DFT results

formula; space group; case; functional; remark; result
orthorhombic Pb3TiO6; Cmc21; -; r2SCAN with spin–orbit coupling; The undoped crystal's own electrons and holes change the coefficient by 10 μV/K or more up to 10¹⁸ per cm³ at 900 K, and the second set's often at heavier doping and lower temperature too. Those values hang on the gap, and on giving electrons and holes the same relaxation time. r2SCAN usually makes a gap too narrow. HSE06 gives these bands a gap of 1.93 eV; "undoped conductivity σ along lattice vector a divided by scattering time τ at 900 K 0.0032 ×10¹⁸ per Ω m s; ratio of b-axis electrical conductivity to relaxation time at 900 K without doping 0.00097 ×10¹⁸ per Ω m s; conductivity-to-relaxation-time ratio (undoped, c direction, 900 K) 0.0016 ×10¹⁸ per Ω m s"
PbHg2TeSSe; P21; -; hybrid DFT (HSE06); -; calculated band gap 1.77 eV
orthorhombic SrCa2Te3; Immm; -; hybrid DFT (HSE06); -; "calculated Eg^dir 3.06 eV; calculated Eg^SOC 2.03 eV; calculated smallest same-k valence-to-conduction gap with SOC 2.81 eV"
AgCuZnSiTe4; I-4; -; HSE06 with spin–orbit coupling; -; "thermoelectric power of the undoped crystal at 600 K with density-of-states scattering -295 uV/K; thermoelectric power of the undoped crystal at 900 K with density-of-states scattering -240 uV/K"
β-MoSi2; -; Ge dopant on a Si site (GeSi), growth conditions giving the lowest defect formation energy; r2SCAN with HSE06 band edges; -; formation energy with the Fermi level at midgap 0.39 eV
tetragonal Hf2Ir2Co2GaAl; P-4m2; -0.8% (001) biaxial strain; DFT-PBEsol; doubtful; magnetization M 0.24 μB/atom
orthorhombic Sn2Se3; Pnma; 119Sn Mössbauer spectrum; r2SCAN+rVV10; -; mean IS (vs. CaSnO3 or SnO2) 2.40 mm/s
orthorhombic Si2N2O; Cmc21; complex of a B dopant on a Si site and a B dopant on a Si site (BSi–BSi); hybrid DFT (HSE06); -; "M_tot (q = -1) 1 μB; M_tot (q = -2) 0 μB"
La2Au3ZnAl4; P-4m2; -; DFT (r2SCAN); metallic, and in good metals electrons carry most of the heat; "Pugh ratio (K/G) 2.19; longitudinal elastic wave velocity (vl) 4.34 km s⁻¹; transverse speed of sound 2.31 km s⁻¹; mean sound velocity vm 2.58 km s⁻¹; Debye characteristic temperature 281 K; minimum phonon thermal conductivity 0.66 W m⁻¹ K⁻¹"
tetragonal Ti2MnFePt2Al2; P-4m2; -; DFT (r2SCAN); -; "first-neighbor distance r(Fe–Al) 2.61 angstrom; first-neighbor distance r(Pt–Al) 2.61 angstrom; first-neighbor distance r(Ti–Fe) 2.61 angstrom; first-neighbor distance r(Ti–Mn) 2.61 angstrom; first-neighbor distance r(Ti–Pt) 2.61 angstrom"
tetragonal Sr2Pd3CuZn4; P-4m2; -; DFT (r2SCAN); -; "unscreened Drude plasma frequency ħω_p 4.79 eV; smallest principal value of unscreened ħω_p 3.27 eV; lowest plasmon frequency 10.66 eV; −ε1/ε2 at 633 nm 1.1; percentage of solar radiation absorbed by an opaque slab 29 %; VLT (10 nm film) 37 %"
monoclinic Cs2Hg2ThI6; C2/m; -; r2SCAN+rVV10; -; "energy above hull (E_hull) 114 meV per atom; crystal binding energy relative to isolated atoms 2.87 eV/atom; ρ_calc 5.38 g/cm3; ΔHf (incl. SOC) -1.203 eV/atom"